DFT (r2SCAN) predicts that Y₂NiSi₃ (Fmmm, orthorhombic) has a nearest-neighbour bond length d(Ni–Si) of 2.21 Å and a nearest-neighbour bond length d(Y–Si) of 3.04 Å.

DFT (r2SCAN) predicts that Y2AgIn2 (Amm2) has a calculated bandgap energy of 0.00 eV.

DFT (r2SCAN) gives Ti₂VSb (Ama2, orthorhombic) an occupation n_3d per Ti atom of 3.1, a barycentre of the filled part of the Ti 3d band referenced to the Fermi energy of -1.39 eV, an occupation n_3d per V atom of 4.0, a barycentre of the filled part of the V 3d band referenced to the Fermi energy of -1.41 eV, an occupation n_5s per Sb atom of 1.5 and a barycentre of the filled part of the Sb 5s band referenced to the Fermi energy of -10.73 eV.

DFT (r2SCAN) gives Cu2RuO5 (Cc) a magnetic moment of 0.00 μB per atom.

DFT (r2SCAN) gives Ti6NbRh5 (Immm) a nearest-neighbour bond length d(Ti–Rh) of 2.64 Å and a nearest-neighbour bond length d(Ti–Nb) of 2.69 Å.

DFT (r2SCAN) predicts that Sc₂Ni₆P₅ (I4/mmm, tetragonal) has a compression modulus of 176 GPa.

DFT (r2SCAN) gives CaMn₃V₄O₁₂ (Im-3, cubic) a saturation magnetic polarisation J_s of 1.10 T and a spin polarization at E_F of 100 %.

DFT (r2SCAN) gives Ca2MgGa3 (Cm) a modulus of rigidity (G) of 32.6 GPa, an elastic modulus (E) of 79.7 GPa, a Poisson ratio (ν) of 0.22, a mass density of 3.85 g/cm^3, a bulk modulus of 47.3 GPa and a Ranganathan–Ostoja-Starzewski anisotropy index of 0.85.

r2SCAN+rVV10 gives CsLiSiAs₂ (Cmme, orthorhombic) a formation energy from the elements of -0.53 eV atom⁻¹.

DFT (r2SCAN) gives Rh₅Ir₄Zn (P4/mmm, tetragonal) a σ_abs/V for a small spherical nanoparticle in water at λ = 400–700 nm of 7.4 μm²/μm³ and a σ_abs/V for a small spherical nanoparticle in water at λ = 700–1350 nm of 1.9 μm²/μm³.

DFT (r2SCAN) predicts that Ca₂TeO₅ (C2/c, monoclinic) has a single-crystal elastic constant C46 of -11.0 GPa.

DFT (r2SCAN) gives ZrPO₄ (Cm, monoclinic) (temp. 600 K) a phonon frequency below which 50% of the heat is carried for a grain size of 100 nm of 78 1/cm and a phonon frequency below which 90% of the heat is carried for a grain size of 100 nm of 272 1/cm.

DFT (r2SCAN) predicts that Nb15In (Pm-3m) has a cell volume per atom of 18.2 Å^3/atom.

r2SCAN with spin–orbit coupling gives YCuZnAs₂ (P3m1, trigonal) (remark: The undoped crystal's own electrons and holes change the coefficient by 10 μV/K or more up to 10¹⁸ per cm³ at 300 K, up to 10¹⁹ at 600 K and up to 10²⁰ at 900 K, and the second set's often at heavier doping and lower temperature too. Those values hang on the gap, and on giving electrons and holes the same relaxation time. r2SCAN usually makes a gap too narrow. HSE06 gives these bands a gap of 0.37 eV) a σ/τ at zero doping and T = 300 K of 0.13 ×10¹⁸ per Ω m s, a σ/τ at zero doping and T = 600 K of 1.3 ×10¹⁸ per Ω m s and a σ/τ at zero doping and T = 900 K of 4.1 ×10¹⁸ per Ω m s.

DFT (r2SCAN) predicts that Ag₃Au₆In (P2₁/m, monoclinic) has a cell volume per atom of 17.9 Å^3/atom.

r2SCAN with HSE06 band edges gives interstitial H in Bi₃In₄S₁₀ (P-1, triclinic) (growth conditions giving the lowest defect formation energy) a defect formation energy E^f for a mid-gap Fermi level of 0.90 eV.